ordered Rb1.5Li0.5TlI3 (C2/m) was studied in r2SCAN+rVV10, where its ⟨V_Bader⟩(Rb) equals 30.3 Å^3, its ⟨V_Bader⟩(Li) equals 4.9 Å^3, its ⟨V_Bader⟩(Tl) equals 34.0 Å^3 and its ⟨V_Bader⟩(I) equals 57.1 Å^3.
Mg(Ga) in Ga2TeS2 (Cc) (4a site (0.15, 0.41, 0.48), most favorable growth conditions for the defect) was studied in r2SCAN+rVV10 with HSE06 band edges (remark: further charges may be stable), where its formation energy (charge +1, Fermi level at VBM) equals 1.87 eV, its formation energy (charge 0, Fermi level at VBM) equals 1.49 eV and its formation energy (charge -1, Fermi level at VBM) equals 2.01 eV.
Within HSE06, RhNiZnO4 (Imma) is found to have a calculated band gap in one spin channel of 3.21 eV.
Ni3MgAs2 (C2/m) was studied in r²SCAN, where its lightness in the CIE L*a*b* color space equals 76, its redness (a*) equals 1, its color parameter b* equals 6 and its metric chroma C*ab equals 6.
Vac(O)–Vac(Sc) in cubic Sc2O3 was studied in HSE06 (remark: the host may rearrange around v_O–v_Sc(+2); the host may rearrange around v_Sc(+2); a lower state of v_Sc(+2) may be missing), where its pair binding energy (isolated defects minus complex) for Fermi level at the host's own trapped hole's level equals 0.21 eV.
Within r2SCAN+U, CoMgCuO4 (Imma) (temperature: 300 K) is found to have a median phonon MFP for thermal transport of 180 nm, a median group speed of heat-conducting phonon modes of 4.2 km s⁻¹ and a median lifetime of the phonons responsible for heat conduction of 37 ps.
Within r2SCAN+rVV10, AuLa4Br5 (C2/m) is found to have an absorption cross section per particle volume (C_abs/V) for a small sphere immersed in water, 400 to 700 nm of 18 μm²/μm³ and an absorption cross section per particle volume (C_abs/V) for a small sphere immersed in water, 700 to 1350 nm of 14 μm²/μm³.
Within r2SCAN with HSE06 band edges, Zr(La) in CuLaS2 (P2_1/c) (growth conditions giving the lowest defect formation energy) (remark: further charges may be stable) is found to have a defect formation energy at mid-gap of 1.05 eV.